Crystal, Space group, Case, Functional, Remark, Result
SrCe3S6, "P21/m, #11", -, r2SCAN+rVV10, -, Sr-4d N(EF) per eV per Sr atom 0.007; Ce-5d N(EF) per eV per Ce atom 0.018; Ce-4f N(EF) per eV per Ce atom 3.50; S-3p N(EF) per eV per S atom 0.020
SrCa5O6, "C2/m, #12", "N_O, atomic position 4i: 0.26, 0, 0.74", r2SCAN with HSE06 band edges, further charges may be stable, unpaired-spin count for q = +3 0.00; unpaired-spin count for q = +1 2; unpaired-spin count for q = 0 1; unpaired-spin count for q = -1 0.00
Ba2Ti2O5, Pmmm, -, r2SCAN+U, -, magnetic moment per atom 0.06 Bohr magnetons per atom
Zr3IrGa5, P-62m, -, r2SCAN meta-GGA, -, B0 138 GPa
amorphous Sn0.54Ga0.23In0.14Zn0.09O1.725, -, -, r2SCAN+rVV10, a learned potential made the glass, specific mass 6.37 g/cc
Ba2STe, P4/mmm, -, WC, -, calculated minimum direct energy gap 1.585 eV
LaMgIrSi2, I-4m2, -, r2SCAN meta-GGA, -, Fermi-level DOS including spin-orbit effects 0.45 per eV per atom; spin-orbit-corrected cohesive energy E_coh 5.02 eV atom⁻¹
ScB4P5, "I-4, #82", -, PET-MAD-S 1.6+D3(BJ) (machine-learned potential), -, formation energy per atom -0.29 eV atom⁻¹
YVOSe2, C2/m, at 600 K, r2SCAN meta-GGA, -, median MFP of heat-carrying phonons 6.9 nm; median group speed of heat-conducting phonon modes 2.5 km/s; median lifetime of heat-carrying phonons 2.7 ps
WVS2Se2, "P-6m2, #187", -, HSEsol, -, maximum atom-resolved spin moment 1.185 Bohr magnetons
K6V3Cl14, "P3, #143", -, r2SCAN+U+rVV10 shifted to the HSE06 gap, -, calculated E_onset − Eg 0.24 eV; direct absorption onset at α = 10 μm⁻¹ 5.16 eV; direct-transition absorption coefficient α(589 nm) 0.00 per μm; photovoltaic efficiency limit of a 0.5 μm film from direct optical transitions 8.2 %
film of hexagonal CdS(11-20) on tetragonal MgH2(110), -, -, r2SCAN+rVV10 with HSE06 band edges, -, valence band offset ΔEv (positive if lower in MgH2) 0.952 eV; conduction band offset ΔEc (positive if lower in MgH2) -1.74 eV
Zn2Sc6O, "Fm-3m, #225", in the Mg2Sc6O lattice, WC, -, DOS within ~0.2 eV of EF 0.950 states/eV per atom
Ca5Al5Sn, "P-6m2, #187", -, r2SCAN meta-GGA, -, stiffness coefficient c11 88.5 GPa; stiffness coefficient c12 25.4 GPa; stiffness coefficient c13 23.7 GPa; stiffness coefficient c33 87.2 GPa; stiffness coefficient c44 22.3 GPa
Mg3Nb2O8, "C2/m, #12", -, r2SCAN meta-GGA, -, formation energy per atom -2.95 eV atom⁻¹
KGaTe2, "I4/mcm, #140", -, HSE06 hybrid DFT, -, volume per atom 32.9 Å³ per atom